Simulation summary

Formula & Space group & System & Method & Remark & Result \\
\hline
monoclinic Ag$_4$Au$_3$Sn$_2$ & C2/m & 119Sn Mössbauer effect & r2SCAN & - & isomer shift against CaSnO3 or SnO2 (Sn) 2.31 mm/s; quadrupole splitting (Sn) 0.61 mm/s; field gradient Vzz (Sn) -6.68 ×10²¹ V/m²; field gradient's asymmetry (Sn) 0.78 \\
monoclinic C$_9$H$_9$Br$_2$CuN$_2$ & C2/m & valence-band holes & HSE06 + SOC & The holes are so heavy that they may hop rather than move in bands, which the calculation assumes & Seebeck coefficient at 600 K (doping 1e+18 per cm³) 800 μV/K; Seebeck coefficient at 600 K (doping 1e+19 per cm³) 603 μV/K; Seebeck coefficient at 600 K (doping 1e+20 per cm³) 405 μV/K; Seebeck coefficient at 600 K (doping 1e+21 per cm³) 213 μV/K \\